Crystal & Symmetry & Method & Result \\
\hline
rhombohedral Mg3MnCl8 & R-3m & r2SCAN+U+rVV10 shifted to the HSE06 gap & long-wavelength refractive index 1.73; optical permittivity ε_opt 2.98; index of refraction at 589 nm 1.75; birefringence in the long-wavelength limit 0.030; birefringence Δn at 589 nm 0.032; constringence 51 \\
triclinic PtRhF6 & P-1 & r2SCAN shifted to the HSE06 gap & long-wavelength refractive index 2.14; optical permittivity ε_opt 4.58; index of refraction at 589 nm 2.36; birefringence in the long-wavelength limit 0.132; birefringence Δn at 589 nm 0.194; direct absorption onset at α = 1 μm⁻¹ 2.33 eV \\
monoclinic C5H7FO4 & P21/c & r2SCAN+rVV10 shifted to the HSE06 gap & long-wavelength refractive index 1.57; optical permittivity ε_opt 2.47; index of refraction at 589 nm 1.59; birefringence in the long-wavelength limit 0.108; birefringence Δn at 589 nm 0.113; constringence 63 \\
trigonal Hf(HPO3)2 & P-3m1 & r2SCAN+rVV10 shifted to the HSE06 gap & long-wavelength refractive index 1.68; optical permittivity ε_opt 2.84; index of refraction at 589 nm 1.70; birefringence in the long-wavelength limit 0.058; birefringence Δn at 589 nm 0.060; constringence 57 \\
monoclinic C4H9Cl3Sn & P21/m & r2SCAN+rVV10 shifted to the HSE06 gap & long-wavelength refractive index 1.75; optical permittivity ε_opt 3.06; index of refraction at 589 nm 1.79; birefringence in the long-wavelength limit 0.116; birefringence Δn at 589 nm 0.149; constringence 26 \\
TlInAl2Cl8 & R-3 & r2SCAN shifted to the HSE06 gap + SOC & long-wavelength refractive index 1.80; optical permittivity ε_opt 3.25; index of refraction at 589 nm 1.84; birefringence in the long-wavelength limit 0.013; birefringence Δn at 589 nm 0.015; constringence 28 \\
cubic perovskite RbPdF3 & - & r2SCAN shifted to the HSE06 gap & long-wavelength refractive index 1.88; optical permittivity ε_opt 3.52; index of refraction at 589 nm 1.98; constringence 10; direct absorption onset at α = 1 μm⁻¹ 4.03 eV; calculated absorption onset energy minus bandgap 0.42 eV \\
monoclinic Ba3Np2PuO9 & C2/m & r2SCAN shifted to the HSE06 gap & long-wavelength refractive index 2.03; optical permittivity ε_opt 4.12; index of refraction at 589 nm 2.08; birefringence in the long-wavelength limit 0.050; birefringence Δn at 589 nm 0.076; constringence 24 \\
brannerite-type manganese(II) metavanadate & - & r2SCAN+U shifted to the HSE06 gap & long-wavelength refractive index 2.45; optical permittivity ε_opt 6.02; index of refraction at 589 nm 2.69; birefringence in the long-wavelength limit 0.287; birefringence Δn at 589 nm 0.398; direct absorption onset at α = 1 μm⁻¹ 2.36 eV \\
Tl2CeU3O12 & R-3m & r2SCAN shifted to the HSE06 gap & long-wavelength refractive index 2.05; optical permittivity ε_opt 4.19; index of refraction at 589 nm 2.13; birefringence in the long-wavelength limit 0.044; birefringence Δn at 589 nm 0.042; constringence 17 \\
Ca3Se2S & P-3m1 & r2SCAN+rVV10 shifted to the HSE06 gap & long-wavelength refractive index 2.21; optical permittivity ε_opt 4.87; index of refraction at 589 nm 2.30; birefringence in the long-wavelength limit 0.001; birefringence Δn at 589 nm 0.001; constringence 17 \\
CsMoH2Cl8 & P-1 & r2SCAN+U+rVV10 shifted to the HSE06 gap & long-wavelength refractive index 2.05; optical permittivity ε_opt 4.19; index of refraction at 589 nm 2.51; birefringence in the long-wavelength limit 0.129; birefringence Δn at 589 nm 0.195; direct absorption onset at α = 1 μm⁻¹ 2.01 eV \\
orthorhombic NaCaAs & Pnma & r2SCAN shifted to the HSE06 gap & long-wavelength refractive index 2.79; optical permittivity ε_opt 7.80; index of refraction at 589 nm 3.45; birefringence in the long-wavelength limit 0.050; birefringence Δn at 589 nm 0.146; direct absorption onset at α = 1 μm⁻¹ 1.86 eV \\
SrF4 & C2/m & r2SCAN shifted to the HSE06 gap & long-wavelength refractive index 1.84; optical permittivity ε_opt 3.38; index of refraction at 589 nm 1.97; birefringence in the long-wavelength limit 1.079; birefringence Δn at 589 nm 1.360; direct absorption onset at α = 1 μm⁻¹ 3.79 eV \\
hexagonal K3Al2H9 & P63/mmc & r2SCAN shifted to the HSE06 gap & long-wavelength refractive index 1.67; optical permittivity ε_opt 2.79; index of refraction at 589 nm 1.70; birefringence in the long-wavelength limit 0.040; birefringence Δn at 589 nm 0.045; constringence 30 \\
orthorhombic Cs2LiGaBi2 & Ibam & r2SCAN+rVV10 shifted to the HSE06 gap & long-wavelength refractive index 3.16; optical permittivity ε_opt 9.97; index of refraction at 589 nm 4.04; birefringence in the long-wavelength limit 0.422; birefringence Δn at 589 nm 0.807; direct absorption onset at α = 1 μm⁻¹ 1.20 eV \\
orthorhombic SrGa2Se2S2 & Cccm & r2SCAN+rVV10 shifted to the HSE06 gap & long-wavelength refractive index 2.32; optical permittivity ε_opt 5.37; index of refraction at 589 nm 2.42; birefringence in the long-wavelength limit 0.221; birefringence Δn at 589 nm 0.260; constringence 17 \\
tetragonal Sr2MnSnO6 & P4/mmm & r2SCAN+U shifted to the HSE06 gap & long-wavelength refractive index 2.27; optical permittivity ε_opt 5.13; index of refraction at 589 nm 2.60; birefringence in the long-wavelength limit 0.124; birefringence Δn at 589 nm 0.439; direct absorption onset at α = 1 μm⁻¹ 2.24 eV \\
monoclinic ordered CsSe0.5S0.5 & P21/c & r2SCAN+rVV10 shifted to the HSE06 gap & long-wavelength refractive index 1.99; optical permittivity ε_opt 3.96; index of refraction at 589 nm 2.10; birefringence in the long-wavelength limit 0.289; birefringence Δn at 589 nm 0.403; constringence 9.4 \\
trigonal RbNaAg2Se2 & P-3m1 & r2SCAN+rVV10 shifted to the HSE06 gap & long-wavelength refractive index 2.55; optical permittivity ε_opt 6.51; index of refraction at 589 nm 2.68; birefringence in the long-wavelength limit 0.481; birefringence Δn at 589 nm 0.398; direct absorption onset at α = 1 μm⁻¹ 1.04 eV \\
monoclinic BiAuS2 & Cm & r2SCAN shifted to the HSE06 gap + SOC & long-wavelength refractive index 3.49; optical permittivity ε_opt 12.2; index of refraction at 589 nm 4.23; birefringence in the long-wavelength limit 0.583; birefringence Δn at 589 nm 0.885; direct absorption onset at α = 1 μm⁻¹ 1.31 eV \\
orthorhombic LaAt3 & Cmcm & r2SCAN shifted to the HSE06 gap + SOC & long-wavelength refractive index 2.54; optical permittivity ε_opt 6.46; index of refraction at 589 nm 2.95; birefringence in the long-wavelength limit 0.167; birefringence Δn at 589 nm 0.342; direct absorption onset at α = 1 μm⁻¹ 2.02 eV \\
C4H6O4 & P21/c & r2SCAN+rVV10 shifted to the HSE06 gap & long-wavelength refractive index 1.60; optical permittivity ε_opt 2.56; index of refraction at 589 nm 1.61; birefringence in the long-wavelength limit 0.115; birefringence Δn at 589 nm 0.121; constringence 67 \\
tetragonal ordered Na1.5Li0.5Se & P-4m2 & r2SCAN shifted to the HSE06 gap & long-wavelength refractive index 1.93; optical permittivity ε_opt 3.73; index of refraction at 589 nm 2.02; birefringence in the long-wavelength limit 0.000; birefringence Δn at 589 nm 0.000; constringence 13 \\